DFT results

| compound | theory | conduction-band offset (In₀.₃₇₅Ga₀.₆₂₅As₀.₀₆₂₅Sb₀.₉₃₇₅ minus InAs₀.₆₈₇₅Sb₀.₃₁₂₅) [eV] | valence-band offset (InAs₀.₆₈₇₅Sb₀.₃₁₂₅ minus In₀.₃₇₅Ga₀.₆₂₅As₀.₀₆₂₅Sb₀.₉₃₇₅) [eV] |
|---|---|---|---|
| InAsSb (Sb fraction 0.3125)/In₀.₃₇₅Ga₀.₆₂₅As₀.₀₆₂₅Sb₀.₉₃₇₅ on InAs₀.₆₈₇₅Sb₀.₃₁₂₅(001) | HSE06 + spin-orbit coupling | 0.545 | -0.310 |